DFT results

crystal, symmetry, functional, R(450 nm) [%], R(550 nm) [%], R(633 nm) [%], R(650 nm) [%]
Au4Pd4Ba3, I-43m, r2SCAN meta-GGA, 50, 53, 56, 57